Calculations on CoRu3Ga4 [P4/mmm] with r2SCAN yield a formation energy of -0.29 eV per atom.
Calculations on Li5N [Immm] with r2SCAN yield a formation energy of -0.16 eV per atom.
Calculations on Ni4PtAl3 [P4/mmm] with PET-OMat-S (machine-learned potential) yield a formation energy of -0.61 eV per atom.
With r2SCAN, we obtain for La6MnGe2S14 [P3] a formation energy of -1.91 eV per atom.
With HSE06, we obtain for BaMg2As2 [Fddd] (remark: doubtful: it includes the strain energy of another functional's geometry) a formation energy of -1.05 eV per atom.
With r2SCAN, we obtain for LiSrN [Pnma] a formation energy of -0.61 eV per atom.
Calculations on Ca6IrZn2 [P21/c] with r2SCAN yield a formation energy of -0.19 eV per atom.
Calculations on LaZrNi4Ga2 [P-6m2] with MACE-MPA-0 (machine-learned potential) yield a formation energy of -0.52 eV per atom.
With r²SCAN+rVV10, we obtain for C9H17CoN6 [P-1] a formation energy of -0.10 eV per atom.
Calculations on Ba2TaAs3 [Pnma] with r²SCAN+rVV10 yield a formation energy of -1.09 eV per atom.
With r2SCAN, we obtain for Sr3LaRh8 [R3m] a formation energy of -0.39 eV per atom.
With r²SCAN+rVV10, we obtain for KPtIn [P21/c] a formation energy of -0.29 eV per atom.